compound & symmetry & functional & result & measured \\
\hline
CrSnTaO6 & P-31c & r2SCAN+U & shear modulus 107 GPa; tensile modulus 271 GPa; Poisson's ratio 0.27; mass density 7.41 g/cm^3; bulk modulus of elasticity 192 GPa; universal elastic anisotropy (AU) 0.25 & - \\
bismuth fluoride & Pnma & r2SCAN meta-GGA & shear modulus 33.5 GPa; tensile modulus 85.0 GPa; Poisson's ratio 0.27; mass density 7.94 g/cm^3; bulk modulus of elasticity 41.2 GPa; universal elastic anisotropy (AU) 3.8 & BiF3 (phase not stated): density = 8.3 g/cm³ \\
C2H2N6 & P21/c & r2SCAN+rVV10 & shear modulus 13.3 GPa; tensile modulus 34.2 GPa; Poisson's ratio 0.29; mass density 1.95 g/cm^3; bulk modulus of elasticity 20.3 GPa; universal elastic anisotropy (AU) 42 & - \\
Ac2O2Te & I4/mmm & r2SCAN+rVV10 & shear modulus 36 GPa; tensile modulus 91 GPa & - \\
stannum indium sulfide & R3m & r2SCAN meta-GGA & shear modulus 22.4 GPa; tensile modulus 59.2 GPa; Poisson's ratio 0.32; mass density 4.48 g/cm^3; bulk modulus of elasticity 55.9 GPa; universal elastic anisotropy (AU) 1.7 & - \\
hafnium ditelluride & Fd-3m & r2SCAN+rVV10 & shear modulus 22 GPa; tensile modulus 55 GPa & - \\
Zn3Ga2Te4 & Pmm2 & r2SCAN+rVV10 & shear modulus 24 GPa; tensile modulus 63 GPa & - \\
LaNi2In & Pmma & r2SCAN meta-GGA & shear modulus 28.2 GPa; tensile modulus 75.8 GPa; Poisson's ratio 0.35; mass density 7.97 g/cm^3; bulk modulus of elasticity 80.8 GPa; universal elastic anisotropy (AU) 5.4 & - \\
W2Rh3Pt3 & Pm & r2SCAN meta-GGA & shear modulus 111 GPa; tensile modulus 296 GPa; Poisson's ratio 0.34; mass density 17.9 g/cm^3; bulk modulus of elasticity 306 GPa; universal elastic anisotropy (AU) 0.40 & - \\
Ba2SrSbN & P4/mmm & r2SCAN+rVV10 & shear modulus 32.9 GPa; tensile modulus 79.5 GPa; Poisson's ratio 0.21; mass density 5.30 g/cm^3; bulk modulus of elasticity 45.2 GPa; universal elastic anisotropy (AU) 0.18 & - \\
Al2SbP & R3m & r2SCAN meta-GGA & shear modulus 40 GPa; tensile modulus 100 GPa & - \\
Sr2Ag4Ga3Al & P-4m2 & r2SCAN meta-GGA & shear modulus 24.2 GPa; tensile modulus 64.3 GPa; Poisson's ratio 0.33; mass density 6.42 g/cm^3; bulk modulus of elasticity 61.6 GPa; universal elastic anisotropy (AU) 0.49 & - \\
NiRu4Cu3H2 & P3m1 & r2SCAN meta-GGA & shear modulus 89 GPa; tensile modulus 235 GPa & - \\
Ca2Ir2In3 & C2/m & r2SCAN meta-GGA & shear modulus 34.6 GPa; tensile modulus 90.9 GPa; Poisson's ratio 0.31; mass density 8.62 g/cm^3; bulk modulus of elasticity 78.0 GPa; universal elastic anisotropy (AU) 1.3 & - \\
CaScMgPt2 & I-4m2 & r2SCAN meta-GGA & shear modulus 26.8 GPa; tensile modulus 72.9 GPa; Poisson's ratio 0.36; mass density 7.76 g/cm^3; bulk modulus of elasticity 84.7 GPa; universal elastic anisotropy (AU) 0.67 & - \\
KBi(C2O4)2·5H2O & Fdd2 & r2SCAN+rVV10 & shear modulus 10.0 GPa; tensile modulus 27.8 GPa; Poisson's ratio 0.38; mass density 2.87 g/cm^3; bulk modulus of elasticity 38.7 GPa; universal elastic anisotropy (AU) 4.4 & - \\
Cr4Al13Si4 & F-43m & r2SCAN meta-GGA & shear modulus 80.5 GPa; tensile modulus 198 GPa; Poisson's ratio 0.23; mass density 3.50 g/cm^3; bulk modulus of elasticity 121 GPa; universal elastic anisotropy (AU) 0.06 & density = 3.405 g/cm³ (α-(AlCrSi), cubic) \\
Ti3NbMn2 & P4/mmm & r2SCAN meta-GGA & shear modulus 48.0 GPa; tensile modulus 128 GPa; Poisson's ratio 0.33; mass density 6.48 g/cm^3; bulk modulus of elasticity 124 GPa; universal elastic anisotropy (AU) 0.33 & - \\
C14H10N2O4PtS4 & P-1 & r2SCAN+rVV10 & shear modulus 10.3 GPa; tensile modulus 27.0 GPa; Poisson's ratio 0.31; mass density 2.51 g/cm^3; bulk modulus of elasticity 16.2 GPa; universal elastic anisotropy (AU) 16 & - \\
ReNi7 & Fm-3m & r2SCAN meta-GGA & shear modulus 95 GPa; tensile modulus 252 GPa & - \\
Bi3Te2Se2 & C2/m & r2SCAN+rVV10 & shear modulus 9.7 GPa; tensile modulus 26.5 GPa; Poisson's ratio 0.37; mass density 7.51 g/cm^3; bulk modulus of elasticity 32.3 GPa; universal elastic anisotropy (AU) 1.4 & - \\
LaScCu2Si2 & P-3m1 & r2SCAN meta-GGA & shear modulus 64.4 GPa; tensile modulus 159 GPa; Poisson's ratio 0.24; mass density 5.53 g/cm^3; bulk modulus of elasticity 98.2 GPa; universal elastic anisotropy (AU) 0.47 & - \\
Hf2Mn3Ni & R-3m & r2SCAN meta-GGA & shear modulus 92 GPa; tensile modulus 216 GPa & - \\
Nb2In & I4/mmm & r2SCAN meta-GGA & shear modulus 71.8 GPa; tensile modulus 184 GPa; Poisson's ratio 0.28; mass density 8.59 g/cm^3; bulk modulus of elasticity 141 GPa; universal elastic anisotropy (AU) 0.77 & - \\